## Mg2Si in Fm-3m, interstitial Mg, in the growth that favours it most
r²SCAN with HSE06 band edges results
remark: further charges may be stable
formation energy with Fermi level in mid gap: 0.88 eV